DFT results

MgSnO3 (space group R3c), Nd on Mg's site, in the growth that favours it most / r²SCAN with HSE06 band edges / energy of defect formation with the Fermi level at the gap centre: 0.65 eV
AgIn3P2Te2 (space group P-4m2, no. 115), C-on-P substitution (C_P), in the growth environment that most promotes this defect / r²SCAN+rVV10 with HSE06 band edges / energy of defect formation with the Fermi level at the gap centre: 2.78 eV
scandium sesquitelluride (Sc2Te3) (space group Fddd, no. 70), Li interstitial (Li_i), in the growth environment that most promotes this defect / r²SCAN+rVV10 with HSE06 band edges / energy of defect formation with the Fermi level at the gap centre: -0.15 eV
In3AlSb4 (space group I-42m, no. 121), O-on-Sb substitution (O_Sb), in the growth environment that most promotes this defect / r²SCAN+rVV10 with HSE06 band edges / energy of defect formation with the Fermi level at the gap centre: 3.75 eV
Bi4Ge3O12 (space group I-43d), Ni on Ge's site, in the growth that favours it most / r²SCAN with HSE06 band edges (remark: further charges may be stable) / energy of defect formation with the Fermi level at the gap centre: 0.86 eV
InGa2N3 (space group Cmc21, no. 36), interstitial N (N_i), equilibrated with the crystal's decomposition phases / r²SCAN with HSE06 band edges (remark: further charges may be stable) / energy of defect formation with the Fermi level at the gap centre: 3.53 eV
BaSnS3 (space group Pnma, no. 62), H interstitial (H_i), in the growth environment that most promotes this defect / r²SCAN+rVV10 with HSE06 band edges (remark: further charges may be stable) / energy of defect formation with the Fermi level at the gap centre: 0.64 eV
zircon-type holmium(III) arsenate, N-on-O substitution (N_O), in the growth environment that most promotes this defect / r²SCAN with HSE06 band edges / energy of defect formation with the Fermi level at the gap centre: 3.42 eV
Cd4Te2SeS (space group I-42m, no. 121), Li-on-Cd substitution (Li_Cd), in the growth environment that most promotes this defect / r²SCAN+rVV10 with HSE06 band edges / energy of defect formation with the Fermi level at the gap centre: 0.51 eV
Ga2AlN3 (space group Imm2, no. 44), interstitial N (N_i), in the growth environment that most promotes this defect / r²SCAN with HSE06 band edges / energy of defect formation with the Fermi level at the gap centre: 5.48 eV
alpha-GaPO4 (space group P3121), S on O's site, site 6c at 0.13 0.73 0.8, in the growth that favours it most / r²SCAN with HSE06 band edges / energy of defect formation with the Fermi level at the gap centre: 0.87 eV
O-form phosphoric anhydride, F-on-O substitution (F_O), 16b lattice site, (x, y, z) = (0.08, 0.31, 0.02), growth limit where this defect forms most easily / r²SCAN with HSE06 band edges / energy of defect formation with the Fermi level at the gap centre: 0.86 eV